r²SCAN shifted to the HSE06 gap run on Hf3CeO8 (P1) finished: long-wavelength refractive index = 2.17, electronic dielectric constant = 4.72, refractive index n (λ = 589 nm) = 2.23, optical anisotropy Δn in the long-wavelength limit = 0.046, birefringence (λ = 589 nm) = 0.051, V-number = 24
r2SCAN run on AuLaGe3 (Cmcm) finished: n(La 5d) per atom summed over filled states = 2.0, barycentre of the filled part of the La 5d band referenced to the Fermi energy = -3.13 eV, n(La 4f) per atom summed over filled states = 0.2, barycentre of the filled part of the La 4f band referenced to the Fermi energy = -1.55 eV, n(Au 5d) per atom summed over filled states = 9.5, barycentre of the filled part of the Au 5d band referenced to the Fermi energy = -5.58 eV
r²SCAN+U run on Mn3Sr4O10 (Cmce) finished: magnetization M = 0.0 μB/atom
r²SCAN+U run on Y2ZnNiO6 (R-3) finished: elastic constant C11 = 289 GPa, elastic constant C12 = 153 GPa, elastic constant C13 = 98.7 GPa, elastic constant C33 = 263 GPa, elastic constant C44 = 45.2 GPa, elastic constant C14 = -11.7 GPa
LAK run on CrB-type YSi finished: theoretical Eg = 0.0 eV [measured: band gap = 0 eV (metallic, no gap)]
r2SCAN run on TaZnGa2 (I-4m2) finished: N(EF) with SOC = 0.26 per eV per atom
r2SCAN run on PtRhNiSc (Pmmm) finished: ρ × λ (worst axis) = 10.3 ×10⁻¹⁶ Ω m², degree of transport spin polarisation = -6 %
r²SCAN+U run on Na2Ni3P2O10H2 (C2/m) finished: shear modulus G = 44.1 GPa, Young's modulus = 115 GPa, lateral contraction ratio ν = 0.30, density = 3.82 g/cm3, incompressibility K = 96.0 GPa, universal anisotropy index A^U = 0.73
PBEsol+SOC run on double perovskite CaHe2ZrF6, neutral Zr-site vacancy (V_Zr), 40-atom simulation cell (remark: doubtful: the cell's symmetry or starting geometry may have kept it from a lower structure) finished: maximum local spin moment = 0.585 Bohr magnetons
r2SCAN run on beta-Co2P2O7, Bi substituting for Co (Bi_Co), 1 of 6 replaced finished: total spin moment ms of the cell = 14 Bohr magnetons, maximum local spin moment = 2.554 Bohr magnetons
r²SCAN+rVV10 run on Bi2O2Te(103) with a LaMg2(110) overlayer (remark: this method failed a lab check: work of separation) finished: work of separation = 2.18 J/m^2
r2SCAN run on RuO2 (P4_2/mnm), dilute Pd solute (remark: it replaces Ru; with a chemical potential of -1.38 eV for the replaced atom) finished: impurity solution energy relative to its pure element = 0.47 eV
r²SCAN+rVV10 run on ZrLi2GeTe4 (P2/m) finished: shortest Zr–Te bond length = 2.89 Å, shortest Ge–Te bond length = 2.92 Å, shortest Li–Te bond length = 2.98 Å
r²SCAN+U run on α-VO4Te, at 300 kelvin finished: κL ∥ a (within one 100 nm grain) = 4.8 W/mK, lattice thermal conductivity κL of an individual 100 nm crystallite along the b axis = 4.0 W/mK, κL along c in a single 100 nm grain = 4.5 W/mK
r2SCAN run on V4InGeC2 (P-6m2) finished: plasma energy = 3.39 eV, vF,rms = 3.33 ×10⁵ m/s, bulk resistivity × electron mean free path = 15.5 ×10⁻¹⁶ Ω m², plasma frequency along the direction where it is lowest = 2.25 eV, maximum plasma frequency = 3.83 eV, resistivity × MFP along the best axis = 12.4 ×10⁻¹⁶ Ω m²
r2SCAN run on PdNiS2 (P-4m2) finished: plasma energy = 0.50 eV, vF,rms = 1.21 ×10⁵ m/s, bulk resistivity × electron mean free path = 276 ×10⁻¹⁶ Ω m², plasma frequency along the direction where it is lowest = 0.50 eV, maximum plasma frequency = 0.51 eV, resistivity × MFP along the best axis = 272 ×10⁻¹⁶ Ω m²
PBEsol run on GaNbTiC (P-3m1), neutral Ga-site vacancy (V_Ga), pure-element reservoirs, 32-atom supercell finished: defect formation energy = 3.0 eV
r²SCAN shifted to the HSE06 gap run on AlPO4 (I-4) finished: energy at which direct absorption first reaches 1 per micrometre = 9.03 eV, theoretical absorption onset relative to the band gap = 1.39 eV, energy at which direct absorption first reaches 10 per micrometre = 9.58 eV, α_direct at λ = 589 nm = 0.00 per μm, maximum theoretical PV efficiency for a 0.5-micrometer-thick absorber (direct absorption only) = 0.0 %
r2SCAN run on Pt2CuGe (Fmmm) finished: ε2 at 0.5 eV excluding the intraband (Drude) term = 57, ε2 at 0.75 eV excluding the intraband (Drude) term = 46, ε2 at 1 eV excluding the intraband (Drude) term = 31, ε2 at 1.25 eV excluding the intraband (Drude) term = 26, ε2 at 1.5 eV excluding the intraband (Drude) term = 20, ε2 at 2 eV excluding the intraband (Drude) term = 19
r2SCAN run on K3BS3O12 (Ibca) finished: main component Vzz of the EFG tensor at B = 0.73 ×10²¹ V/m², ηQ(B) = 0.90, magnitude of e²qQ/h at the B site = 0.718 MHz, highest nuclear quadrupole resonance frequency of boron = 0.405 MHz
r²SCAN+rVV10 run on Y2NiTe (R3m) finished: average imaginary part of the interband relative permittivity (800–2500 nm) = 27
r²SCAN with HSE06 band edges run on crystalline V3Ru gate electrode on a-Al2O3, with 2 interfacial O atoms per nm² (remark: a learned potential made the glass; doubtful) finished: hole injection barrier = 4.366 eV
r²SCAN+rVV10 run on Pd(111)/ML SnSe junction finished: rigid work of separation = 1.94 J/m^2, equilibrium interlayer distance deq = 2.16 Å, work function Φ of the contact = 5.32 eV, change in E_vac after adding the 2D layer = -1.23 eV
HSE06 with spin-orbit coupling where it matters, averaged at 300 K, over all directions run on β-BiAgSe2 finished: direction-averaged hole mass from HSE06 = 0.24 m_e
r2SCAN run on Au7Ge (Fm-3m) finished: elastic constant C11 = 154 GPa, elastic constant C12 = 131 GPa, elastic constant C44 = 20.2 GPa
r²SCAN+DMFT at 600 K with no U on the anions run on Y2Ru2O7 (Fd-3m), double counting: following, bands: r2scan, kelvin: 600 finished: magnetic-ion share of the DMFT DOS at the gap edge where that share is smaller (0 if gapless or if a wide band sets the gap) = 0.00 %
r2SCAN run on Re2Zr (P6_3/mmc) finished: superconducting transition temperature for μ* = 0.10 = 11 K, superconducting transition temperature for μ* = 0.16 = 7.2 K
LDA run on Ge2Si (I4_1/amd), ε_biax = +1% in the (110) plane finished: energy difference ΔE with respect to the unstrained lattice = 1.930 meV per atom, average in-plane stress (tensile positive) = 1.441 GPa
r²SCAN+SOC run on GeSn2Te2Se (C2) (remark: doubtful: it includes the strain energy of another functional's geometry) finished: formation energy from the elements = -0.2 eV/atom
r2SCAN run on Al3PdY (Pnma) finished: atomic volume = 19 Å3/atom
HISS run on AuIn4AlTe8 (P-42m), on the lattice of AgIn4AlTe8 finished: theoretical smallest direct gap = 1.281 eV
r²SCAN+rVV10 run on P-3m1 Sc2C(01-11) on P63mc GaN(10-10) finished: shortest nearest-neighbour distance across the interface = 2.08 Å, interface dipole = -0.885 eV